Calculated properties

Task: estimate the GGA-PBEsol result for Mn4SiGe3 [R3].
Answer: net magnetic moment 4.04 μB per formula unit